We ran DFT-r2SCAN on Fe61Zr15B24 glass (at.%) (remark: a learned potential made the glass) and found that its density is 7.06 g/cm³.

We ran r²SCAN+rVV10 on amorphous (ZnO)0.526(SnO2)0.331(Ga2O3)0.114(In2O3)0.029 (remark: a learned potential made the glass) and found that its density is 5.982 g/cm³, its Young's modulus is 105.999 GPa, its mean coordination of the cations is 4.886, its mean bond length is 2.009 Å and its formation energy is -1.739 eV/atom.

We ran DFT-r2SCAN on SrY2ZnO5 (P2_1/c) and found that its density is 5.65 g/cm³, its energy above competing phases is 36 meV/atom and its cohesive energy is 6.00 eV/atom.

When Co2RhPt (P4/mmm) is calculated with DFT-r2SCAN, the density is 13.2 g/cm³.